Computed values

r2SCAN, with a core hole predicts that ZrPtP in No. 187 (element: Pt) has a mean Pt 4f7/2 BE (with core hole) of 72.76 eV and a ΔE$_{B}$ of Pt 4f7/2 (max − min over sites) of 0.00 eV.